First-principles data

Compound, System, Method, min. optical phonon freq. at Γ (imag. as negative) [cm⁻¹], Lattice thermal conductivity (κ_xx + κ_yy + κ_zz)/3 at room temperature [W m⁻¹ K⁻¹], Average lattice thermal conductivity of the isotopically pure crystal at room temperature [W m⁻¹ K⁻¹]
monoclinic NiP2, -1.5% (010) biaxial strain, PBEsol, 98.01, 26.10, 26.72